Calculated properties

At the PET-OMat-S (machine-learned potential) level, Al4P3As [Amm2, No. 38] shows a conventional cell volume of 344.1 Å³ and a number of formula units Z of 2. At the HSE06 hybrid DFT level, Hf3Zr3C [P1, No. 1] shows a conventional cell volume (7 atoms) of 145.6 Å³.